First-principles data

compound; space group; system; theory; result
CuO; P4_2/mmc; -; HSE06; lowest optical phonon at the zone centre (negative if imaginary) 176.8 cm⁻¹
tetragonal O3RuSr; I4/mcm; (110) facet, Sr2O2 termination above O and, on the other side, O termination above Ru2O2; r2SCAN; "mean surface energy 1.33 J/m²; mean tensile surface stress averaged over directions 2.0 N/m"